DFT results

Q: What does r2SCAN meta-GGA give for Ba6SrZr(BO3)6 in R-3?
A: The high-frequency dielectric constant is 3.16, the vibrational part of the static dielectric constant is 8.76, the refractive index (RI) is 1.78, the refractive index anisotropy (Δn) is 0.014, the reflectance R (hν < E_g) is 0.078 and the electronic dipole polarizability is 46.8 Å³ per formula unit.